I4$_1$22 CdAs$_2$(110) covered by P4$_1$2$_1$2 TeO$_2$(100) / r2SCAN+rVV10 / work of separation 0.76 J/m² / shortest distance across 2.19 Å / interface dipole -0.25 eV
Au$_7$La$_3$Si$_4$ (No. 12) / DFT (r2SCAN) / states at the Fermi level 0.37 per eV per atom
L21 InAu$_2$Dy / DFT (r2SCAN) / states at the Fermi level per eV per atom of its element (Dy 5d) 0.65 / states at the Fermi level per eV per atom of its element (Au 5d) 0.084 / states at the Fermi level per eV per atom of its element (In 5s) 0.035 / states at the Fermi level per eV per atom of its element (In 5p) 0.45
sulphur (S) (No. 154) / r2SCAN+rVV10 and r2SCAN / strongest infrared line 427 cm-1 / strongest infrared line's intensity 2.04 km/mol / total infrared intensity 4.55 km/mol / highest polar longitudinal frequency 501 cm-1
CrAg$_2$F$_8$ (No. 2) / DFT (r2SCAN) / elastic constant (C11) 184 GPa / elastic constant (C12) 33.5 GPa / elastic constant (C13) 17.4 GPa / elastic constant (C22) 69.4 GPa / elastic constant (C23) 57.6 GPa / elastic constant (C33) 157 GPa
Zr$_2$ScYSb$_2$ (No. 107) / DFT (r2SCAN) / field gradient Vzz (Zr) -1.40 ×10²¹ V/m² / field gradient's asymmetry (Zr) 0.97 / quadrupole coupling size (Zr) 5.96 MHz / highest NQR line (Zr) 1.59 MHz
MoNdBa$_2$O$_6$ (No. 12) / r2SCAN+U (remark: 4f levels left out; 4f moments left out) / gap slope with pressure -5.6 meV/GPa / calculated gap slope with log volume 0.74 eV / calculated least direct gap slope with log volume -0.45 eV / log moment slope with log volume 0.38 / hydrostatic bulk modulus 133 GPa
Al$_2$Te$_2$O$_7$ (No. 15) / DFT (r2SCAN) / electrons per atom (filled shells, O 2p) 5.1 / band centre from the valence band top (filled shells, O 2p) -3.17 eV
TaZn$_2$LaBa$_2$O$_8$ (No. 123), mobile electrons / HSE06 with spin–orbit coupling / highest power factor over relaxation time (300 K) 5.0 ×10¹⁰ W/(m K² s) / highest power factor over relaxation time (600 K) 9.8 ×10¹⁰ W/(m K² s) / highest power factor over relaxation time (900 K) 14 ×10¹⁰ W/(m K² s)
MnNaRbCl$_6$ (No. 149) / r2SCAN+U+rVV10 / energy above hull 81 meV/atom / density 2.37 g/cm³
Na2MgSnSe4 (I-4), at 1.5 GPa / MACE-MPA-0 (machine-learned potential) / volume 28 Å³/atom
orthorhombic La4310 (No. 64) / BLYP / spin moment of Ni 1.07 μB